Simulation summary

At the r²SCAN+rVV10 level, TmTl(111) [Pm-3m] on La2Si2O7(001) [P2_1/c] (remark: this method failed a lab check: work of separation) shows an ideal work of separation of 2.04 J/m^2.
According to r²SCAN+rVV10, Cmcm CaAg(010) on R-3 CaMgC2O6(10-14) (remark: this method failed a lab check: work of separation) has an ideal work of separation of 0.883 J/m^2.
According to r²SCAN+rVV10, Au(111) [Fm-3m] on ZrTe5(010) [Cmcm] has an ideal work of separation of 0.682 J/m^2, a shortest nearest-neighbor distance across the interface of 2.67 angstrom and a contact potential V_c of 0.641 eV.
According to r²SCAN+rVV10, MnAl(001) [P4/mmm] on Rh2P(100) [Fm-3m] has an ideal work of separation of 6.19 J/m^2, a shortest nearest-neighbor distance across the interface of 2.50 angstrom and a contact potential V_c of -0.17 eV.
According to r²SCAN+rVV10, P-3m1 La2O3(0001) on P-4m2 HgCdTe2(001) [zincblende (100)] has an ideal work of separation of 0.34 J/m^2, a shortest nearest-neighbor distance across the interface of 2.53 angstrom and a dipole-induced potential shift at the interface of -0.34 eV.
According to r²SCAN+rVV10, P4/mmm TiAl(101) on P42/mnm SnO2(101) (remark: this method failed a lab check: work of separation) has an ideal work of separation of 4.81 J/m^2.
At the r²SCAN+rVV10 level, Pnma SnS(100) on P63mc BeO(10-10) shows an ideal work of separation of 0.432 J/m^2, a shortest nearest-neighbor distance across the interface of 2.86 angstrom and a dipole-induced potential shift at the interface of 0.344 eV.
According to r²SCAN+rVV10, rutile-type SiO2(100) covered by Mo(110) (remark: this method failed a lab check: a work of adhesion's change between two substrates) has an ideal work of separation of 0.94 J/m^2, a work of adhesion (capped at twice the metal surface energy) of 0.94 J/m^2 and a contact angle (CA) of 136 deg.
According to r²SCAN+rVV10, TiO2(101) [I4_1/amd] on GaSb(110) [F-43m] has an ideal work of separation of 0.27 J/m^2, a shortest nearest-neighbor distance across the interface of 1.86 angstrom and a dipole-induced potential shift at the interface of 1.07 eV.
At the r²SCAN+rVV10 level, Fe2O3(0001) [R-3c] on Mg4Nb2O9(0001) [P-3c1] shows an ideal work of separation of 2.65 J/m^2, a shortest nearest-neighbor distance across the interface of 2.11 angstrom and a dipole-induced potential shift at the interface of 1.59 eV.
At the r²SCAN+rVV10 level, HfO2(10-1) [P2_1/c] on Zr3N4(100) [Pnma] shows an ideal work of separation of 2.22 J/m^2, a shortest nearest-neighbor distance across the interface of 2.08 angstrom and a dipole-induced potential shift at the interface of -0.101 eV.
According to r²SCAN+rVV10, KNbO3(010) [Amm2] on HfO2(110) [Fm-3m] has an ideal work of separation of 1.75 J/m^2, a shortest nearest-neighbor distance across the interface of 1.92 angstrom and a dipole-induced potential shift at the interface of 0.29 eV.
At the r²SCAN+rVV10 level, V3B2(100) [P4/mbm] on ZrSi2(021) [Cmcm], lattice match 4 shows an ideal work of separation of 4.07 J/m^2, a shortest nearest-neighbor distance across the interface of 1.94 angstrom and a contact potential V_c of -1.22 eV.
At the r²SCAN+rVV10 level, C2/m Zn2V2O7(110) on P21/c BaO2H2(001) shows an ideal work of separation of 1.13 J/m^2, a shortest nearest-neighbor distance across the interface of 1.83 angstrom and a dipole-induced potential shift at the interface of 2.08 eV.
At the r²SCAN+rVV10 level, Ru(0001) on ThO2(111) (fluorite structure) (remark: this method failed a lab check: a work of adhesion's change between two substrates) shows an ideal work of separation of 1.30 J/m^2, a work of adhesion (capped at twice the metal surface energy) of 1.30 J/m^2 and a contact angle (CA) of 127 deg.
According to r²SCAN+rVV10, AlGaAs2(100) [P-4m2] [zincblende (110)] on LaCuOS(102) [P4/nmm] has an ideal work of separation of 1.17 J/m^2, a shortest nearest-neighbor distance across the interface of 1.80 angstrom and a dipole-induced potential shift at the interface of 1.34 eV.